First-principles data

Calculations on Nb6Mo3W [Amm2] with HSE06 yield an average DOS within approximately ±0.4 eV of the Fermi level of 0.720 states/eV per atom and a formation energy referenced to the I4/mmm phases of Nb3Mo2 and Nb3W2 of 0.983 meV per atom.
With r2SCAN, we obtain for LaIr2Ge4 [Pnma] an electron occupation of the 4s subshell per germanium atom of 1.4, a mean energy of the filled germanium 4s states measured from the Fermi level of -8.83 eV, an electron occupation of the 4p subshell per germanium atom of 2.5 and a mean energy of the filled germanium 4p states measured from the Fermi level of -3.74 eV.
Calculations on Zr5Al3C (10-11) [P6_3/mcm] (a half-occupied layer of ZrAl termination above ZrAl and Zr) with r2SCAN yield a surface energy of 2.00 J/m2.
With rMS-RPBEl, we obtain for Bi3InS6 [R3m] an average electron effective mass of 0.23 m_e.
With MACE-MPA-0 (machine-learned potential), we obtain for Au2In3 [P-3m1] a Voigt–Reuss–Hill shear modulus of 6.95 GPa, an aggregate Young's modulus Y (VRH) of 19.85 GPa, an elastic modulus C11 of 64.56 GPa, an elastic modulus C12 of 44.96 GPa, an elastic modulus C13 of 38.84 GPa and an elastic modulus C33 of 46.32 GPa.
Calculations on Fe3Ru [P4/mmm] with r2SCAN yield a L* (CIELAB colour) of 80, an a* (CIELAB colour) of 1, a b* coordinate in CIELAB colour space of 1 and a chroma in the CIE L*a*b* colour space of 2.
With r²SCAN+rVV10, we obtain for the single-layer PtSe2/CuZn(110) interface a work per unit area to rigidly separate the interface of 0.873 J/m2, an interlayer spacing at the contact of 2.412 Å, a contact work function of 4.795 eV and a vacuum-level shift ΔE_vac upon sheet adsorption of 0.065 eV.
Calculations on AgPtAsS2 [Cmc2_1] with r²SCAN + SOC (remark: The undoped crystal's own electrons and holes change the coefficient by 10 μV/K or more up to 10¹⁸ per cm³ at 300 K, up to 10¹⁹ at 600 K and up to 10²⁰ at 900 K, and the second set's often at heavier doping and lower temperature too. Those values, of which some even have their sign reversed, hang on the gap, and on giving electrons and holes the same relaxation time. r2SCAN usually makes a gap too narrow. HSE06 gives these bands a gap of 0.69 eV) yield an undoped thermopower at room temperature with ∇T along c of -339 μV/K, an undoped thermopower at 600 K with ∇T along c of -236 μV/K and an undoped thermopower at 900 K with ∇T along c of -175 μV/K.
With PBE0-1/3, we obtain for AlVO4 [F-43m] (remark: without LO-TO splitting) a top zone-centre optical mode of 1104 cm⁻¹.
With r2SCAN, we obtain for Nb2Ni3Zn [Fmmm] an electron occupation of the 4d subshell per niobium atom of 4.5, a mean energy of the filled niobium 4d states measured from the Fermi level of -2.41 eV, an electron occupation of the 3d subshell per nickel atom of 8.8, a mean energy of the filled nickel 3d states measured from the Fermi level of -1.83 eV, an electron occupation of the 3d subshell per zinc atom of 9.9 and a mean energy of the filled zinc 3d states measured from the Fermi level of -7.37 eV.
Calculations on RbCO2N4 (11-2) [C2/c] with r²SCAN+rVV10 yield a surface energy of 0.25 J/m2.
With r2SCAN, we obtain for V2GaSn2 [Cmce] a ΔHf of -0.14 eV per atom.
With r²SCAN+U, we obtain for Na2V(SO4)F3 [P-1] a density of states effective mass for electrons of 16 m_e, a CB effective density of states at room temperature of 1.6e+21 cm^-3, a gap to the next-higher conduction band in the same spin channel of 1.34 eV, an exchange splitting between the conduction band minima of the two spin channels of 0.14 eV, a DOS effective mass m*_DOS (holes) of 18 m_e and a valence band effective density of states Nv at room temperature of 1.9e+21 cm^-3.
Calculations on La2MgRh4Sb3 [P-4m2] with r2SCAN yield a ħω_p of 2.82 eV, a square root of the mean-square Fermi velocity of 3.53 ×10⁵ m/s, a figure of merit ρ0λ of 24.4 ×10⁻¹⁶ Ω m², a lowest plasma frequency ωp of 1.87 eV, a ħω_p (max) of 3.19 eV and a ρλ product along the best axis of 19.1 ×10⁻¹⁶ Ω m².
Calculations on MnNi6Al5 [Cmmm] with r2SCAN yield a magnetization M of 0.00 μB per atom.
Calculations on TiVS2 [P-3m1] with r2SCAN yield a site magnetic moment (max.) of 2.14 Bohr magnetons, a volume magnetization μ0M of 0.00 T, a magnitude of the spin polarisation P at the Fermi energy of 0.00 % and a lowest energy among non-FM spin configurations, referenced to FM of -131 meV per magnetic atom.
Calculations on K3CmAs2S8 [C2/c] with r²SCAN+rVV10 yield a calculated Eg (with SOC) of 1.95 eV.
Calculations on Ti2CoPd (100) [P4/mmm] (a half-occupied layer of CoPd termination above 2 Ti) with r2SCAN yield an isotropic surface stress f (tensile positive) of 1.6 N/m.
With HSE06, we obtain for hafnium replacing zirconium paired with scandium replacing zirconium in baddeleyite (zirconia) a transition level ε(2+/0) measured from the VBM of 0.24 eV, a transition level ε(2+/0) measured down from the CBM of 4.97 eV, a transition level ε(0/1-) measured from the VBM of 0.58 eV and a transition level ε(0/1-) measured down from the CBM of 4.63 eV.
Calculations on NaSc(SO4)2 [C2/m] with r2SCAN yield a shear modulus of 27.1 GPa, a modulus of elasticity of 64.9 GPa, a negative ratio of transverse to axial strain of 0.20, a mass density of 2.75 g/cc, a bulk modulus of elasticity of 27.9 GPa and an A^U of 1.8.
Calculations on LaAu2GaAl [I-4m2] with r2SCAN yield a shear modulus of 32.4 GPa, a modulus of elasticity of 87.8 GPa, a negative ratio of transverse to axial strain of 0.36, a mass density of 9.94 g/cc, a bulk modulus of elasticity of 101 GPa and an A^U of 1.0.
With r²SCAN+rVV10, we obtain for Nb5S2 [I4/mmm] a shear modulus of 34.7 GPa, a modulus of elasticity of 94.2 GPa, a negative ratio of transverse to axial strain of 0.36, a mass density of 7.32 g/cc, a bulk modulus of elasticity of 92.8 GPa and an A^U of 11.
With r2SCAN, we obtain for calcium sulfide [R3m] a lowest zone-center optical phonon frequency (negative if imaginary) of 145.6 cm⁻¹, a directionally averaged lattice thermal conductivity κL at room temperature of 10.43 W m-1 K-1, a κ_lat ⊥ c at room temperature of 10.99 W m-1 K-1, a c-axis lattice thermal conductivity at room temperature of 9.304 W m-1 K-1 and a mean phonon thermal conductivity κph at room temperature, excluding phonon-isotope scattering of 10.86 W m-1 K-1.
With vdW-DF2, we obtain for SnZnSe2 [R3m] an average volume per atom of 32.0 Å^3/atom.
Calculations on interstitial Mn in monoclinic HfO2 [P21/c] with HSE06 yield a transition level ε(1+/0) measured from the VBM of 4.79 eV, a transition level ε(1+/0) measured down from the CBM of 0.93 eV, a transition level ε(0/1-) measured from the VBM of 5.02 eV, a transition level ε(0/1-) measured down from the CBM of 0.70 eV, a transition level ε(1-/2-) measured from the VBM of 5.69 eV and a transition level ε(1-/2-) measured down from the CBM of 0.02 eV.
With PET-MAD-S 1.6 (machine-learned potential), we obtain for TaVMoRu [P4mm] (biaxially strained by +1.5% in the (100) plane) a lowest zone-center optical phonon frequency (negative if imaginary) of 120.7 cm⁻¹.
With r²SCAN+U, we obtain for vanadium dioxide [P-1] an E above hull of 51 meV per atom and a mass density of 4.11 g/cc. As measured, VO2 (P21/c) has a density of 4.65 g/cm³ (specific gravity).
With HSE06, we obtain for a neutral vacant indium site (9-fold site) in Y3AgIn5 [P31m] (calculated in a cell of 27 atoms) an average DOS within approximately ±0.4 eV of the Fermi level of 0.376 states/eV per atom.
Calculations on VSe5 [C2] with r²SCAN+rVV10 yield a magnetization M of 0.00 μB per atom.
Calculations on MnTiV2O6 [P1] with r²SCAN+U yield a magnitude of CQ(Ti) of 16.4 MHz and a highest Ti NQR frequency of 3.51 MHz.
With HISS, we obtain for BaSrMg4In2Ga2 [Amm2] an average volume per atom of 27.1 Å^3/atom.
Calculations on Ba2GaNbO6 [Fm-3m] with r2SCAN yield an electron occupation of the 4d subshell per niobium atom of 2.7, an occupied Nb 4d band centre relative to the VBM of -3.27 eV, an electron occupation of the 2p subshell per oxygen atom of 5.1 and an occupied O 2p band centre relative to the VBM of -1.85 eV.